First-principles data

With DFT-PBEsol, we obtain for the silver gold mercury oxide AgAuHgO₄ (space group P1̄, #2) a volume of the unit cell (Z = 2) of 180.9 Å³. With optB86b-vdW, we obtain for double perovskite Cs2AgInBr6 (space group Fm-3m) a volume of the unit cell of 1331 Å³ and a number of atoms in the cell of 40. Calculations on the Ta-Nb-Fe-Ga compound Ta₂NbFe₈Ga (space group P3m1, #156) with DFT-r2SCAN yield a volume of the unit cell (12 atoms) of 159.0 Å³ and a volume per atom of 13.25 Å³. Calculations on tetragonal PbTiO₃ (space group P4mm, #99) with BLYP yield a volume of the unit cell of 74.52 Å³, a number of formula units Z of 1 and a volume per atom of 14.90 Å³.